At the r²SCAN level, Au3P11 (space group Cm, monoclinic) shows a total-energy difference E(nonpolar reference) − E(polar) of 143 meV/atom.